{"compound": "Na2HAt", "space_group": "#129", "method": "r2SCAN", "calculated energy band gap [eV]": 3.73}
{"compound": "Sr3Rh4Sb4", "space_group": "#71", "method": "r2SCAN", "interband part of Im ε(ω) at a photon energy of 0.5 eV": 67, "interband part of Im ε(ω) at a photon energy of 0.75 eV": 32, "interband part of Im ε(ω) at a photon energy of 1 eV": 22, "interband part of Im ε(ω) at a photon energy of 1.25 eV": 20, "interband part of Im ε(ω) at a photon energy of 1.5 eV": 17, "interband part of Im ε(ω) at a photon energy of 2 eV": 11}